Simulation summary

At the GGA-PBE level, orthorhombic NbMoO5 (No. 38) shows a cell volume V (Z = 2) of 193.5 Å³. At the GGA-PBEsol level, rock-salt silver monochloride (No. 225) shows a cell volume V (Z = 4) of 161.7 Å³ and a volume per atom of 20.21 Å³. At the GGA-PBEsol level, ReOs (Pmma) shows a cell volume V (Z = 2) of 56.79 Å³. At the GGA-PBEsol level, tetragonal Rb5PI2 (No. 123) shows a cell volume V (Z = 1) of 485.8 Å³ and a volume per atom of 60.73 Å³. According to r2SCAN+U, monoclinic CaVO3 (No. 14) has a cell volume V of 215.2 Å³ and a number of formula units Z of 4. According to PET-OMAD-S+D3(BJ) (machine-learned potential), AgInCl4 (C2/m) has a cell volume V of 279.9 Å³, a number of formula units Z of 2 and a volume per atom of 23.33 Å³. At the HSE level, rhombohedral Li2TaVO6 (No. 146) shows a cell volume V (hexagonal axes, Z = 3) of 298.5 Å³ and a volume per atom of 9.950 Å³. According to r²SCAN, tetragonal CsNa2VSe4 (No. 121) has a cell volume V (16 atoms) of 510.6 Å³. According to MACE-MPA-0 (machine-learned potential), hcp yttrium has a cell volume V (2 atoms) of 64.87 Å³. At the GGA-PBEsol level, orthorhombic InPb (No. 70) shows a cell volume V (Z = 8) of 448.4 Å³. According to SevenNet-l3i5 (machine-learned potential), orthorhombic RuNiPt5Al (No. 25) has a cell volume V of 117.2 Å³, a number of atoms in the cell of 8 and a volume per atom of 14.66 Å³. According to r²SCAN, tetragonal Ag6SiO4(SeO4) (No. 141) has a cell volume V of 894.1 Å³, a number of atoms in the cell of 64 and a volume per atom of 13.97 Å³. According to GGA-PBEsol, Ce2N2Te (P-3m1) has a cell volume V (Z = 1) of 98.49 Å³. According to r2SCAN+rVV10, orthorhombic K8P2S (No. 71) has a cell volume V (Z = 2) of 688.2 Å³. At the PBE+D3(BJ) level, 1T-hafnium(IV) sulfide (No. 164) shows a cell volume V (3 atoms) of 64.54 Å³. At the revPBE level, orthorhombic PbFeO(BO3) (No. 62) shows a cell volume V of 387.5 Å³ and a number of atoms in the cell of 28. At the r2SCAN+U level, monoclinic cobaltous oxide (No. 12) shows a cell volume V of 348.8 Å³ and a number of formula units Z of 18. At the PET-OMat-S (machine-learned potential) level, CuPt-ordered InP0.5As0.5 shows a cell volume V (hexagonal axes) of 336.3 Å³ and a number of atoms in the cell of 12. According to vdW-DF-cx, Sc2GeTe4 (R-3m) has a cell volume V (hexagonal axes) of 593.7 Å³, a number of atoms in the cell of 21 and a volume per atom of 28.27 Å³. At the r²SCAN level, orthorhombic AuGa (No. 62) shows a cell volume V (Z = 4) of 141.9 Å³ and a volume per atom of 17.73 Å³. According to HISS, cubic palladous chloride (No. 205) has a cell volume V of 227.3 Å³ and a number of atoms in the cell of 12. According to r²SCAN, rhombohedral Sn2CGe (No. 160) has a cell volume V (hexagonal axes, Z = 3) of 265.4 Å³. According to GGA-PBEsol, tetragonal Ta2RuCo (No. 123) (remark: not the ground state) has a cell volume V of 58.90 Å³, a number of formula units Z of 1 and a volume per atom of 14.73 Å³. According to mBEEF, trigonal Cs2RbBr3 (No. 164) has a cell volume V of 284.9 Å³ and a number of atoms in the cell of 6. According to SevenNet-0 (machine-learned potential), BaTi2ZrO6 (P4/mmm) has a cell volume V (10 atoms) of 122.7 Å³. According to r²SCAN, tetragonal SrInAlTe4 (No. 125) has a cell volume V of 501.8 Å³ and a number of atoms in the cell of 14. At the GGA-PBE level, tetragonal Ta3Nb4N7 (No. 139) shows a cell volume V (28 atoms) of 302.9 Å³ and a volume per atom of 10.82 Å³. At the r²SCAN level, löllingite-type ruthenium diarsenide shows a cell volume V of 101.2 Å³ and a number of formula units Z of 2. According to r2SCANh, triclinic NaBi3Ge5O14(SO4) (No. 1) has a cell volume V of 420.6 Å³ and a number of atoms in the cell of 28. According to LDA, tetragonal FePtAuCu (No. 119) has a cell volume V of 108.0 Å³ and a number of atoms in the cell of 8. According to GGA-PBEsol, monoclinic Ti3Si5Ge (No. 5) has a cell volume V (18 atoms) of 253.6 Å³ and a volume per atom of 14.09 Å³. At the LDA level, quaternary Heusler MnCoNiSn shows a cell volume V (16 atoms) of 202.0 Å³.